First-principles data

| Formula | Space group | Theory | Result |
|---|---|---|---|
| MgHfO3 | R3c | rSCAN | unit cell volume (hexagonal axes, Z = 6) 335.9 Å³; volume per atom 11.20 Å³ |
| SnCrCu2S4 | P-42m | DFT-PBEsol | unit cell volume (Z = 1) 156.6 Å³; volume per atom 19.57 Å³ |